First-principles data

Sr2TeCl2 in P-3m1
functional: r²SCAN+rVV10
electron effective mass in the ab plane: 0.52 m0
electron effective mass along c: 0.64 m0

EuZrF7 in P21
functional: r2SCAN meta-GGA
density-of-states mass of conduction electrons: 14 m0
N_C (300 K): 1.3e+21 cm^-3
energy separation to the next conduction band of the same spin: 0.00 eV
separation between E_c↑ and E_c↓: 3.73 eV
hole density-of-states effective mass: 25 m0
effective density of states in the valence band at room temperature: 3.1e+21 cm^-3

Zr2RhAs in P21/m
functional: r2SCAN meta-GGA
worst-axis resistivity scaling figure of merit ρ_0 × λ: 20.0 ×10⁻¹⁶ Ω m²

Li3SrOsN3 in R-3
functional: r2SCAN meta-GGA
E_above_hull: 20 meV/atom
cohesive energy E_c: 4.17 eV atom⁻¹
ρ_calc: 5.81 g/cm³
formation energy per atom including spin-orbit coupling: -0.548 eV atom⁻¹